NbCuSi (space group P4/nmm, #129)
functional: DFT (r2SCAN)
unit cell volume: 83.58 Å³
number of formula units Z: 2
volume per atom: 13.93 Å³

Lu2ScInN4 (space group I-4m2, #119)
functional: DFT (PBEsol)
unit cell volume: 200.1 Å³
number of formula units Z: 2

MgHfIrAl (space group F-43m, #216)
functional: DFT (PBEsol)
unit cell volume: 257.5 Å³
number of formula units Z: 4

TaGeSe2 (space group P-6m2)
functional: DFT (PBEsol)
unit cell volume: 85.58 Å³
number of atoms in the cell: 4

RbNaYF5 (space group C2/c, #15)
functional: DFT (r2SCAN)
unit cell volume: 625.3 Å³
number of atoms in the cell: 32

KHPOF5 (space group P21)
functional: r²SCAN+rVV10
unit cell volume: 272.2 Å³
number of formula units Z: 2

TaWNb2Si4Sb4 (space group I4mm, #107)
functional: vdW-DF2
unit cell volume: 488.0 Å³
number of formula units Z: 2

Sr3NiSi5 (space group P-62m, #189)
functional: DFT (r2SCAN)
unit cell volume (Z = 1): 200.2 Å³